First-principles data

HfZrTiO6 (space group P3m1)
functional: MACE-MPA-0 (machine-learned potential)
unit cell volume: 95.24 Å³
number of atoms in the cell: 9
volume per atom: 10.58 Å³

BaSbTe₂F (space group P4/mmm, tetragonal)
functional: DFT-LDA
unit-cell volume: 148.9 Å³
number of formula units Z: 1
volume per atom: 29.78 Å³

manganese indium oxide (Mn₇In₂O₆) (space group C2/m, monoclinic)
functional: PET-OMat-S (machine-learned potential)
unit cell volume (30 atoms): 464.0 Å³

indium telluride (In₃Te₄) (space group R3̄m, rhombohedral)
functional: r²SCAN+D3(BJ)
unit-cell volume (hexagonal axes, Z = 3): 651.3 Å³